Simulation summary

crystal  space group  functional  remark  bulk over shear modulus  longitudinal sound speed [km/s]  transverse sound speed [km/s]  mean sound speed [km/s]  Debye temperature [K]  minimum lattice thermal conductivity [W/(m K)]
Au8CaNi4  #139  r²SCAN  metallic, and in good metals electrons carry most of the heat  2.87  3.43  1.67  1.88  221  0.59
CoY3Zn  #2  r²SCAN  metallic, and in good metals electrons carry most of the heat  2.73  3.76  1.87  2.09  216  0.50
C12H10Cu2N4O8  #14  r²SCAN+rVV10  -  1.90  3.66  2.04  2.27  318  0.95
Cu2MgO4  Cmcm  r²SCAN  -  2.13  7.36  3.96  4.42  629  1.9
HfN4Na2Np  #10  r²SCAN  -  1.81  4.99  2.82  3.14  392  1.0
Br2Ca6HN3  #164  r²SCAN  -  1.45  5.88  3.52  3.90  436  1.0
Hg4S6Si  #9  r²SCAN  -  2.28  3.14  1.65  1.85  191  0.43
Ba4SrTe5  I4/mmm  r²SCAN+rVV10  -  1.72  3.41  1.96  2.17  186  0.34
PSc8Se3Te4  #166  r²SCAN  metallic, and in good metals electrons carry most of the heat  1.75  5.09  2.90  3.22  339  0.76
Ca3Mg2Sb4  #12  r²SCAN+rVV10  metallic, and in good metals electrons carry most of the heat  1.73  4.06  2.32  2.58  250  0.52
CrIr6Mo  #187  r²SCAN  metallic, and in good metals electrons carry most of the heat  1.81  5.52  3.12  3.47  427  1.1
LaSe2Sr  #123  r²SCAN+rVV10  metallic, and in good metals electrons carry most of the heat  1.72  4.44  2.54  2.82  274  0.56
LuMn6Sn6  #191  r²SCAN  metallic, and in good metals electrons carry most of the heat  1.31  4.02  2.47  2.72  304  0.70
GeO6SrW  #149  r²SCAN  -  2.29  5.37  2.82  3.16  396  1.1
BaO11Ta2V2  #166  r²SCAN  -  2.15  5.47  2.93  3.27  389  1.0
BiCa2MgN  #123  r²SCAN  metallic, and in good metals electrons carry most of the heat  1.20  5.15  3.24  3.56  383  0.84